Calculated properties

Within DFT (r2SCAN), Cu₆MnSb₆SiF₄₂ (space group R3̄) is found to have a cell volume V (hexagonal axes) of 2362 Å³ and a number of atoms in the cell of 168.